## Mn2Fe5Pd3 (P2/m)
DFT-PBEsol results
remark: doubtful
unit cell volume: 121.8 Å³
number of atoms in the cell: 10

## orthorhombic KXeTeF7 (Cmcm)
DFT-r2SCAN results
cell volume V: 858.8 Å³
number of atoms in the cell: 40
volume per atom: 21.47 Å³

## hexagonal ordered Na0.5Li0.5Te (P63/mmc)
DFT-PBEsol results
conventional cell volume (8 atoms): 219.3 Å³
volume per atom: 27.41 Å³

## cubic MnCo (Pm-3m)
DFT (LDA) results
cell volume V: 21.37 Å³
number of atoms in the cell: 2

## orthorhombic aluminum phosphate (Pnma)
DFT-r2SCAN results
unit cell volume: 242.9 Å³
number of formula units Z: 4

## tetragonal ordered Mg0.25Zn0.75Te (I-42m)
DFT-HSE06 results
cell volume V: 482.4 Å³
number of atoms in the cell: 16

## monoclinic Na2CrF4 (P21/c)
DFT-HSE06 results
unit cell volume (14 atoms): 182.6 Å³

## rhombohedral CdSrPBr (R3m)
rev-vdW-DF2 results
conventional cell volume (hexagonal axes): 341.1 Å³
number of atoms in the cell: 12

## monoclinic CdHgZnSe3 (Cm)
DFT-PBE results
conventional cell volume (12 atoms): 334.6 Å³

## Tl2TmInBr6 (R3)
r2SCAN+rVV10 results
volume of the unit cell (hexagonal axes): 1043 Å³
number of formula units Z: 3
volume per atom: 34.78 Å³

## TiVO4 (P-421m)
DFT-PBEsol results
unit-cell volume (Z = 2): 120.1 Å³

## monoclinic TaInAs (C2)
DFT-PBE results
unit cell volume (18 atoms): 362.0 Å³

## cubic cesium auride (Fm-3m)
DFT-r2SCAN results
conventional cell volume: 385.9 Å³
number of formula units Z: 4

## orthorhombic NiCuSn8 (C222)
vdW-DF-cx results
unit cell volume: 471.0 Å³
number of atoms in the cell: 20

## orthorhombic Sc2Sn2O7 (Pmmn)
DFT-r2SCAN results
cell volume (Z = 2): 252.3 Å³
volume per atom: 11.47 Å³

## tetragonal Si4C (I-4m2)
DFT (LDA) results
conventional cell volume (Z = 4): 304.7 Å³
volume per atom: 15.23 Å³